First-principles data

Compound, Symmetry, Functional, Result
KSr4Ti2Ta6Ru16Sn8, #139, r²SCAN+rVV10, unit cell volume (Z = 2) 1496 Å³
Ir4N, #221, DFT-r2SCAN, unit cell volume (Z = 1) 66.67 Å³
Hf2N2Se, #164, AM05, unit cell volume (Z = 1) 73.42 Å³; volume per atom 14.68 Å³
HgCdSeTe, #42, DFT-r2SCAN, unit cell volume 2063 Å³; number of formula units Z 16
Na2SnSe3, #44, r²SCAN+rVV10, unit cell volume (12 atoms) 375.0 Å³
Sr7ZnMn16F48, #157, DFT-HSE06, unit cell volume (72 atoms) 1116 Å³
zinc oxide, #129, rev-vdW-DF2, unit cell volume 55.10 Å³; number of formula units Z 2
NbNi, #123, WC, unit cell volume (Z = 1) 27.67 Å³
MoZnB4, Immm, DFT-r2SCAN, unit cell volume (12 atoms) 106.1 Å³
ordered Si0.75Ge0.25O2, #5, rigid-ion Morse (force field), unit cell volume (24 atoms) 347.6 Å³
VMn2Au, #123, DFT-r2SCAN, unit cell volume 61.00 Å³; number of formula units Z 1; volume per atom 15.25 Å³
NaSbSe2, #7, r²SCAN+rVV10, unit cell volume 217.8 Å³; number of formula units Z 2; volume per atom 27.23 Å³
strontium metaniobate, #162, DFT-PBEsol, unit cell volume 128.0 Å³; number of atoms in the cell 9
MoCo3Si4, #146, PET-OMat-S (machine-learned potential), unit cell volume (hexagonal axes) 290.1 Å³; number of atoms in the cell 24; volume per atom 12.09 Å³
PtCuAl4, #97, EAM (force field), unit cell volume (12 atoms) 194.3 Å³
YSb4Te3, #221, DFT-PBE, unit cell volume (8 atoms) 251.7 Å³
MgZnO2, #166, DFT-HSE06, unit cell volume (hexagonal axes) 114.1 Å³; number of formula units Z 3
paraelectric lithium niobate, -, PET-OMat-S (machine-learned potential), unit cell volume (hexagonal axes) 331.9 Å³; number of formula units Z 6
YLuHf4C3N3, #10, DFT-r2SCAN, unit cell volume 153.3 Å³; number of formula units Z 1
LiNbO3-type magnesium metasilicate, -, DFT-r2SCAN, "unit cell volume (hexagonal axes, Z = 6) 250.9 Å³; volume per atom 8.362 Å³"
NbCo4Ni3Si4, #6, DFT-PBE, unit cell volume 139.7 Å³; number of formula units Z 1
MgSbSe2I, #12, DFT-PBEsol, unit cell volume (20 atoms) 536.4 Å³
Ir2Bi2TeS, #4, DFT-HSE06, unit cell volume 256.6 Å³; number of formula units Z 2
ZrTeSe, #164, rev-vdW-DF2, unit cell volume (Z = 4) 331.6 Å³; volume per atom 27.63 Å³